DFT results

Compound, Space group, System, Theory, Remark, Result, expt.
Eu6UO12, R-3, -, r2SCAN meta-GGA, -, electron effective mass 14.00 m₀, -
MgV3O8, "P21/c, #14", -, r2SCAN+U, -, E above hull 3 meV per atom; density 3.40 g/cm^3, MgV3O8 (orthorhombic): density = 3.42 g/cm³ (calculated from X-ray cell)
Lu3BiO3, "C2/m, #12", -, HSE06 with spin–orbit coupling, -, intrinsic S at 300 K 754 μV/K; intrinsic S at 600 K 425 μV/K; intrinsic S at 900 K 316 μV/K, -
ordered Cs0.4Li0.6I, "C2/m, #12", P = 2 GPa, DFT (PBEsol), without LO-TO splitting, ω_max(Γ) 350 1/cm, -
CH5NSe2, "Pc, #7", P = 4 GPa, PBEsol+D3(BJ), -, calculated band gap 0.8 eV, -
C22H26N4O4, "P-1, #2", -, HSE06 hybrid DFT, -, calculated direct band gap 5.30 eV; calculated Eg^SOC 5.22 eV, -
Ca3CuNi2(PO4)4, "C2/c, #15", -, r2SCAN+U, -, E above hull 0.0 meV per atom; density 3.55 g/cm^3, -
Ba2Gd2Co4O11, P2/m, -, r2SCAN+U, -, Ba 5p PDOS per atom integrated over occupied states 5.9; centre of gravity of the occupied Ba 5p states with respect to the Fermi energy -11.66 eV; Gd 5d PDOS per atom integrated over occupied states 1.1; centre of gravity of the occupied Gd 5d states with respect to the Fermi energy -3.78 eV; Gd 4f PDOS per atom integrated over occupied states 7.1; centre of gravity of the occupied Gd 4f states with respect to the Fermi energy -3.91 eV, -
CuCd2GaTe4, "Pmn21, #31", -, DFT (PBEsol), -, mh* (harmonic average over directions) 0.129 m₀; median optical excitation energy 3.569 eV, -
CaV2O2F8, "C2/m, #12", negative charge carriers (e⁻), HSE06 with spin–orbit coupling, "The electrons are so heavy that they may hop rather than move in bands, which the calculation assumes", thermoelectric power (TEP) at 300 K with doping of 1e+18 per cubic centimetre -796 μV/K; thermoelectric power (TEP) at 300 K with doping of 1e+19 per cubic centimetre -598 μV/K; thermoelectric power (TEP) at 300 K with doping of 1e+20 per cubic centimetre -400 μV/K; thermoelectric power (TEP) at 300 K with doping of 1e+21 per cubic centimetre -208 μV/K, -
Sr3TeSe2, "Immm, #71", hole-type charge carriers, r2SCAN with spin–orbit coupling, -, thermoelectric power (TEP) at 600 K with doping of 1e+18 per cubic centimetre 550 μV/K; thermoelectric power (TEP) at 600 K with doping of 1e+19 per cubic centimetre 355 μV/K; thermoelectric power (TEP) at 600 K with doping of 1e+20 per cubic centimetre 185 μV/K; thermoelectric power (TEP) at 600 K with doping of 1e+21 per cubic centimetre 72 μV/K, -
Cu2Ru3O8, C2/m, -, PBEsol+U, -, εs 16, -
Fe5Co6Al, "Immm, #71", -, PBEsol+DMFT at 600 K with a fixed double counting, -, magnetic-ion contribution to the states at the poorer edge of the DMFT gap (0 if there is no gap or a wide band sets it) 0.00 %; DMFT average long-lived local moment per Fe atom 2.45 μB, -
TaV5Ru6, "Cmmm, #65", -, r2SCAN meta-GGA, -, net magnetization 0.4 μB per atom, -
ilmenite-type magnesium metagermanate, "R-3, #148", uniaxial strain ε = -1% along [0001], r2SCAN+D3(BJ), -, lowest zone-centre optic mode frequency (negative when imaginary) 209.1 1/cm; ε∞ (isotropic average) 3.373; directionally averaged long-wavelength refractive index 1.837; birefringence (ne − no) -0.086, "unstrained MgGeO3 (phase not stated): refractive index = 1.741 (at 589 nm, least principal value)"
HfMnNiAl5, "I4mm, #107", -, r2SCAN with spin–orbit coupling, -, orbital moment per Ni atom (M ∥ c) 0.010 μB; Ni orbital magnetic moment (spin quantization axis along a) 0.017 μB, -
KNaBeH4, "P63, #173", -, r2SCAN meta-GGA, -, formation energy -0.3 eV per atom, -
ordered Cd0.5Zn0.5Te, "I-42d, #122", "In substituting for Cd, at the allowed chemical potentials that minimize its formation energy", r2SCAN+rVV10 with HSE06 band edges, -, ΔEf(q = +1) with the Fermi energy at the VBM -0.70 eV; ΔEf(q = -1) with the Fermi energy at the VBM 2.82 eV, -
interface between CuPd (110) and osmium dioxide (101), -, -, r2SCAN+rVV10, -, interface separation energy 2.00 J/m²; work of adhesion Wad (at most 2γ_metal) 2.00 J/m²; angle of contact 89 degrees; equilibrium interface separation deq 1.76 Å, -
YCuZn11, "C2/m, #12", -, r2SCAN meta-GGA, -, bare plasma frequency ωpl 5.73 eV; root-mean-square Fermi velocity 8.94 ×10⁵ m/s; product of electrical resistivity ρ and carrier mean free path λ 14.1 ×10⁻¹⁶ Ω m²; lowest free-carrier plasma energy 5.12 eV; maximum plasma frequency 6.77 eV; ρλ product along the best axis 10.8 ×10⁻¹⁶ Ω m², -
potassium fluoride (100) [Fm-3m] grown on calcium tungstate (001) [I41/a], -, -, r2SCAN+rVV10 with HSE06 band edges, -, valence-band edge of KF above that of CaWO4 -1.11 eV; conduction-band edge of KF above that of CaWO4 1.71 eV, -
Sc5Ni4Ga, "P4/mmm, #123", -, r2SCAN meta-GGA, -, lightness in the CIE L*a*b* color space 69; a* 1; CIELAB b* 0.00; C*ab 1, -
HfPd6Bi, "P4/mmm, #123", -, r2SCAN meta-GGA, -, Bi quadrupolar coupling magnitude 120 MHz; highest-frequency Bi NQR line 20.0 MHz, -
Ge5Te55Se40 glass, -, -, r2SCAN+rVV10, a learned potential made the glass; its conductivities tend to be high, "Cahill minimum lattice thermal conductivity at 300 K 0.23 W/m-K; κ_min (Cahill-Pohl, high-T limit) 0.24 W/m-K; longitudinal sound velocity 2.15 km s⁻¹; shear-wave velocity VS 1.14 km s⁻¹", -
In3BAsSb3, "R3m, #160", -, r2SCAN meta-GGA, -, lowest zone-centre optic mode frequency (negative when imaginary) 31.24 1/cm, -
SrSnSO6, "P312, #149", -, BEEF-vdW, -, mean atomic volume 13 A^3/atom, -
FePd3As2, "C2/m, #12", -, r2SCAN meta-GGA, -, "relative change in magnetic moment per unit volumetric strain, (dM/M)/(dV/V) 2.41; K 118 GPa", -
Au2CoSn, "Fm-3m, #225", -, r2SCAN meta-GGA, not the ground state, density of states within about 0.2 eV of the Fermi energy 0.498 states/eV per atom; ⟨vF⟩ 5.378 10⁵ m/s; spin polarization P close to the Fermi level -49.54 %; maximum atom-resolved spin moment 2.080 μB, -
La3PtNTe, "P21/m, #11", -, r2SCAN+rVV10, -, mean La Bader volume 26.2 Å^3; mean Pt Bader volume 38.3 Å^3; mean N Bader volume 16.3 Å^3; mean Te Bader volume 49.8 Å^3, -
Fe2Pt3Pd7, "C2/m, #12", +3.6% shear deformation between [010] and [100], vdW-DF-cx, -, calculated band gap 0.0 eV, -
YSc2Ag4Si4, Immm, -, r2SCAN meta-GGA, -, elastic shear modulus 62.9 GPa; modulus of elasticity in tension 158 GPa; Poisson ratio (ν) 0.26; density 6.06 g/cm^3; K 109 GPa; universal anisotropy factor AU 0.14, -
Ba2Mg2P3, "C2/m, #12", -, r2SCAN with spin–orbit coupling, "The undoped crystal's own electrons and holes change the coefficient by 10 μV/K or more up to 10¹⁸ per cm³ at 600 K and up to 10¹⁹ at 900 K, and the second set's often at heavier doping and lower temperature too. Those values, of which some even have their sign reversed, hang on the gap, and on giving electrons and holes the same relaxation time. r2SCAN usually makes a gap too narrow. HSE06 gives these bands a gap of 0.94 eV", intrinsic S at 300 K -196 μV/K; intrinsic S at 600 K -149 μV/K; intrinsic S at 900 K -131 μV/K, -